Simulation summary

crystal & symmetry & functional & unit cell volume (4 atoms) [Å³] \\
\hline
NiMnAs$_{2}$ & P$\bar{3}$m1 & DFT-r2SCAN & 61.60 \\